{"formula": "V3B4", "sg": "Immm", "case": "-2% uniaxial strain parallel to [100]", "xc": "PET-OMat-S (machine-learned potential)", "lowest zone-centre optic mode frequency (negative when imaginary) [cm^-1]": 248.4}